Computed values

DFT (r2SCAN) run on Cs2RbSiF7 (Cmmm) finished: mean electron mass = 0.48 electron masses